Simulation summary

| crystal | space group | method | remark | result |
|---|---|---|---|---|
| Al2Ga2SiO8 | No. 12 | PBEsol | - | unit-cell volume 259.9 Å³; number of formula units Z 2 |
| Mg2CdAs2 | No. 73 | r2SCAN | - | volume of the conventional unit cell 1939 Å³; number of formula units Z 16 |
| YRhPb | No. 129 | r2SCAN+SOC | - | unit-cell volume 138.4 Å³; number of formula units Z 2 |
| Mo2Si | No. 140 | r2SCAN+SOC | - | cell volume (12 atoms) 173.1 Å³; volume per atom 14.43 Å³ |
| MnFePdNi | No. 25 | PBEsol | - | unit-cell volume 50.12 Å³; number of formula units Z 1 |
| NiSi9 | No. 164 | r2SCAN | - | unit-cell volume 1446 Å³; number of atoms in the cell 80 |
| AgScTe2 | No. 156 | r2SCAN+rVV10 | - | unit-cell volume 115.0 Å³; number of atoms in the cell 4 |
| behierite (BTaO4) | - | LDA | - | cell volume V 207.7 Å³; number of atoms in the cell 24 |
| Fe5NiO8 | No. 166 | PBE | not the ground state; doubtful | cell volume V (hexagonal axes, 42 atoms) 413.8 Å³ |
| In3Al3PAs5 | No. 156 | PET-OMat-S+D3(BJ) (machine-learned potential) | - | conventional cell volume (12 atoms) 300.6 Å³ |
| AuBS2 | No. 122 | r2SCAN | - | unit-cell volume 256.2 Å³; number of atoms in the cell 16; volume per atom 16.01 Å³ |
| Pt | - | GFN1-xTB (tight binding) | - | conventional cell volume (4 atoms) 69.19 Å³; volume per atom 17.30 Å³ |
| HfZr4Cu | No. 123 | PET-OMAD-S (machine-learned potential) | - | cell volume V (Z = 1) 122.1 Å³; volume per atom 20.35 Å³ |
| BaBe2N2 | No. 140 | PBEsol | - | volume of the conventional unit cell 263.1 Å³; number of formula units Z 4 |
| ordered Sn0.75Si1.25C | No. 156 | PET-OMat-S (machine-learned potential) | - | unit-cell volume (12 atoms) 197.8 Å³ |
| LiLaMo2O8 | No. 82 | LAK | - | volume of the conventional unit cell (Z = 2) 328.4 Å³ |
| GaNbF6 | No. 225 | N12 | - | unit cell volume (32 atoms) 729.7 Å³; volume per atom 22.80 Å³ |
| Ca2FeO3Cl | No. 129 | r2SCAN | - | unit cell volume 201.7 Å³; number of formula units Z 2 |
| LaNi2P2 | I4/mmm | r2SCAN | - | unit cell volume 154.6 Å³; number of formula units Z 2 |
| YFeSi | No. 62 | r2SCAN | - | unit cell volume (Z = 4) 197.6 Å³; volume per atom 16.47 Å³ |
| KSrNbSe4 | No. 11 | r2SCAN+rVV10 | - | unit-cell volume (14 atoms) 434.1 Å³ |
| BaSr2Fe2O6 | No. 139 | r2SCAN+U | - | unit cell volume 320.1 Å³; number of atoms in the cell 22 |
| Mg3CdZn2Se6 | No. 156 | PBEsol | - | unit-cell volume (12 atoms) 302.5 Å³ |
| Sr2GaGeP | No. 11 | r2SCAN+rVV10 | - | cell volume V (10 atoms) 280.6 Å³ |
| Zr2TiPtN | P4/mmm | r2SCAN | - | unit cell volume 80.05 Å³; number of atoms in the cell 5 |
| ordered InSb0.5P0.5 | No. 115 | PET-OMAD-S (machine-learned potential) | - | conventional cell volume 118.9 Å³; number of atoms in the cell 4 |
| ordered Hg0.25Zn0.75Se0.5Te0.5 | No. 6 | Stillinger-Weber (force field) | - | volume of the unit cell 213.2 Å³; number of atoms in the cell 8 |
| MgSc4Ag | No. 123 | r2SCAN | - | cell volume V (Z = 1) 138.0 Å³ |
| CrRh2 | P63/mmc | LDA | - | cell volume (6 atoms) 75.21 Å³ |
| MnRhP | P-62m | r2SCAN | - | volume of the unit cell (9 atoms) 120.9 Å³ |
| Pb2FeNbO6 | No. 123 | PET-OMat-S (machine-learned potential) | - | cell volume V 133.2 Å³; number of atoms in the cell 10 |
| MgC2 | No. 139 | rSCAN | - | volume of the conventional unit cell 73.15 Å³; number of formula units Z 2 |